Computed values

Within Boltzmann equation in r²SCAN+U, α-copper gallium oxide (temperature: 300) is found to have an average κ_lat (r2SCAN+U, 300 K) of 27.1 W m⁻¹ K⁻¹, a r2SCAN+U BTE phonon thermal conductivity κ_ph in the direction of poorest heat conduction at 300 K of 22.48 W m⁻¹ K⁻¹, a ratio of maximum to minimum directional lattice thermal conductivity at 300 K from the Boltzmann transport equation with r2SCAN+U of 1.61, a mean phonon Γ/ω at 300 K (r2SCAN+U BTE) of 1.83 % and a proportion of κ_lat due to intermode phonon tunnelling at 300 K (Boltzmann transport, r²SCAN+U) of 0.57 %.